Task: estimate the DFT (r2SCAN) result for EuRh2Si2 (I4/mmm, tetragonal).
Answer: bulk modulus B 123 GPa

Q: What does DFT (r2SCAN) give for NbRh2Cu (P4/mmm, tetragonal)?
A: The bulk modulus B is 239 GPa.

Task: estimate the r2SCAN+rVV10 result for Ce3TiSb5 (P6_3/mcm, hexagonal).
Answer: bulk modulus B 65 GPa

Task: estimate the r2SCAN+rVV10 result for Ca2P6O17 (P2_1, monoclinic).
Answer: bulk modulus B 39 GPa

Q: What does DFT (PBEsol) give for Cu5Zn6 (Immm, orthorhombic)?
A: The bulk modulus B is 121 GPa.

Task: estimate the DFT (r2SCAN) result for Sc2AlSi2 (P4/mbm).
Answer: bulk modulus B 108 GPa

Q: What does DFT (r2SCAN) give for Sr2ZnGa3Ge4 (P-4m2, tetragonal)?
A: The bulk modulus B is 61 GPa.

Task: estimate the hybrid DFT (HSE06) result for L12 Ni3Ge.
Answer: bulk modulus B 211 GPa

Q: What does DFT (r2SCAN) give for AgVWO6 (P-31c)?
A: The bulk modulus B is 91 GPa.

Task: estimate the r2SCAN+rVV10 result for CdZn2BAs4 (I-42m, tetragonal).
Answer: bulk modulus B 73 GPa

Q: What does DFT (r2SCAN) give for Sc4NiPdCu2 (R-3m, rhombohedral)?
A: The bulk modulus B is 107 GPa.

Task: estimate the DFT (r2SCAN) result for Ti3Pd2Pt (P4/mmm, tetragonal).
Answer: bulk modulus B 179 GPa